| crystal | symmetry | theory | remark | energy of formation [eV per atom] |
|---|---|---|---|---|
| Rb2KCdF5 | #71 | r2SCAN | - | -2.75 |
| PtIr2Cu3 | #187 | MACE-MPA-0 (machine-learned potential) | - | 0.03 |
| MgMn2SeTe2 | #71 | WC | not the ground state; doubtful: it includes the strain energy of another functional's geometry | -0.36 |
| La8Si7Ge | #8 | r2SCAN | - | -0.81 |
| Cu3Mg2SbO6 | R-3c | r2SCAN | - | -1.70 |
| antiperovskite Ti3InN | - | r2SCAN | - | -0.98 |
| Gd(SH)S | #11 | r2SCAN | - | -1.54 |
| CrNbSe4 | P3m1 | r2SCAN+rVV10 | - | -0.82 |